{"formula": "C10H12I8N2Te", "sg": "C2/c, monoclinic", "xc": "r²SCAN+rVV10", "volume per atom [Å³/atom]": 19.3}
{"formula": "film of Ho(0001) (P6_3/mmc) on Ba3V2O8(0001) (R-3m)", "xc": "r²SCAN+rVV10", "remark": "this method failed a lab check: work of separation", "work of interfacial separation [J/m2]": 1.42}